Computed values

Q: What does DFT-r2SCAN give for BaAg9In2 in R-3m?
A: The ε2 at 3 eV excluding the intraband (Drude) term is 5.5 and the ε2 at 5 eV excluding the intraband (Drude) term is 3.4.

Task: estimate the DFT-r2SCAN result for Ga₂Pt₉Ta in P4/mmm.
Answer: ε2 at 3 eV excluding the intraband (Drude) term 22 and ε2 at 5 eV excluding the intraband (Drude) term 8.9

Q: What does DFT-r2SCAN give for Zn₂IrZr₃ in P-3m1?
A: The ε2 at 3 eV excluding the intraband (Drude) term is 11 and the ε2 at 5 eV excluding the intraband (Drude) term is 11.

Q: What does DFT-r2SCAN give for Ti2CoGe2 in C2/m?
A: The ε2 at 0.5 eV excluding the intraband (Drude) term is 50, the ε2 at 0.75 eV excluding the intraband (Drude) term is 48, the ε2 at 1 eV excluding the intraband (Drude) term is 32, the ε2 at 1.25 eV excluding the intraband (Drude) term is 28, the ε2 at 1.5 eV excluding the intraband (Drude) term is 26 and the ε2 at 2 eV excluding the intraband (Drude) term is 20.

Task: estimate the DFT-r2SCAN result for Mn2Ni9Ga in P4/mmm.
Answer: ε2 at 3 eV excluding the intraband (Drude) term 15 and ε2 at 5 eV excluding the intraband (Drude) term 6.3

Task: estimate the DFT-r2SCAN result for Ga₂NbTa₃B₂ in P3m1.
Answer: ε2 at 3 eV excluding the intraband (Drude) term 18 and ε2 at 5 eV excluding the intraband (Drude) term 12

Q: What does DFT-r2SCAN give for Zr2Ni6Ge in P-3m1?
A: The ε2 at 0.5 eV excluding the intraband (Drude) term is 78, the ε2 at 0.75 eV excluding the intraband (Drude) term is 50, the ε2 at 1 eV excluding the intraband (Drude) term is 40, the ε2 at 1.25 eV excluding the intraband (Drude) term is 34, the ε2 at 1.5 eV excluding the intraband (Drude) term is 34 and the ε2 at 2 eV excluding the intraband (Drude) term is 26.

Task: estimate the DFT-r2SCAN result for Al₈Mg₃La in P3m1.
Answer: ε2 at 3 eV excluding the intraband (Drude) term 12 and ε2 at 5 eV excluding the intraband (Drude) term 3.3

Q: What does DFT-r2SCAN give for Ti2NiPdCu2In2 in P-4m2?
A: The ε2 at 3 eV excluding the intraband (Drude) term is 20 and the ε2 at 5 eV excluding the intraband (Drude) term is 9.4.

Task: estimate the DFT-r2SCAN result for Rh₂SiSb in P2₁/m.
Answer: ε2 at 0.5 eV excluding the intraband (Drude) term 12, ε2 at 0.75 eV excluding the intraband (Drude) term 13, ε2 at 1 eV excluding the intraband (Drude) term 20, ε2 at 1.25 eV excluding the intraband (Drude) term 22, ε2 at 1.5 eV excluding the intraband (Drude) term 23 and ε2 at 2 eV excluding the intraband (Drude) term 21

Task: estimate the DFT-r2SCAN result for Ti₄C₃ in R-3m.
Answer: ε2 at 0.5 eV excluding the intraband (Drude) term 35, ε2 at 0.75 eV excluding the intraband (Drude) term 33, ε2 at 1 eV excluding the intraband (Drude) term 29, ε2 at 1.25 eV excluding the intraband (Drude) term 22, ε2 at 1.5 eV excluding the intraband (Drude) term 21 and ε2 at 2 eV excluding the intraband (Drude) term 19

Task: estimate the DFT-r2SCAN result for Co₂SrP₄ in I4/mmm.
Answer: ε2 at 0.5 eV excluding the intraband (Drude) term 32, ε2 at 0.75 eV excluding the intraband (Drude) term 18, ε2 at 1 eV excluding the intraband (Drude) term 12, ε2 at 1.25 eV excluding the intraband (Drude) term 11, ε2 at 1.5 eV excluding the intraband (Drude) term 9.0 and ε2 at 2 eV excluding the intraband (Drude) term 14

Q: What does DFT-r2SCAN give for Pd₆B in Fddd?
A: The ε2 at 3 eV excluding the intraband (Drude) term is 9.6 and the ε2 at 5 eV excluding the intraband (Drude) term is 4.6.

Task: estimate the DFT-r2SCAN result for Al₃Ga₂SrBa₂ in P6₃/mmc.
Answer: ε2 at 3 eV excluding the intraband (Drude) term 15 and ε2 at 5 eV excluding the intraband (Drude) term 4.7

Q: What does DFT-r2SCAN give for Cu₂RhSr₂ in Immm?
A: The ε2 at 0.5 eV excluding the intraband (Drude) term is 23, the ε2 at 0.75 eV excluding the intraband (Drude) term is 26, the ε2 at 1 eV excluding the intraband (Drude) term is 20, the ε2 at 1.25 eV excluding the intraband (Drude) term is 20, the ε2 at 1.5 eV excluding the intraband (Drude) term is 19 and the ε2 at 2 eV excluding the intraband (Drude) term is 13.

Q: What does DFT-r2SCAN give for Pt₂Si₃ in Pnma?
A: The ε2 at 3 eV excluding the intraband (Drude) term is 13 and the ε2 at 5 eV excluding the intraband (Drude) term is 13.